DFT results

compound & space group & functional & remark & total moment μ$_{tot}$ [μB per formula unit] \\
\hline
Bi$_3$H$_4$MnNS$_6$ & No. 146 & HISS & another spin order may be lower & 5.00 \\
Cu$_2$O$_4$Pb$_3$ & No. 229 & r2SCAN+U & - & 0.00 \\
ZnNiB2O5 & P-1 & DFT (PBEsol) & - & 0.00 \\
SrAl3Ge2 & P4/nmm & r2SCAN meta-GGA & - & 0.00 \\
alpha-Cl$_3$Ti & - & r2SCAN+D3(BJ) & - & 1.0 \\
BaCu2Se2 & I4/mmm & HSE06 hybrid DFT & - & 0.00 \\
N$_{11}$NaNb$_4$Sc$_2$Ti$_4$ & No. 164 & r2SCAN meta-GGA & - & 0.00 \\
SrZr27Ti26C54 & P-1 & r2SCAN meta-GGA & - & 0.00 \\
Cr$_2$GaMnN & No. 25 & r2SCAN meta-GGA & - & 0.00 \\
FeGaRh$_2$ & No. 225 & r2SCAN meta-GGA & - & 4.49 \\
Ge$_2$LaNaSe$_4$ & No. 8 & r2SCAN meta-GGA & - & 0.00 \\
BiMnO(PO4) & P-1 & r2SCAN+U & - & 0.00 \\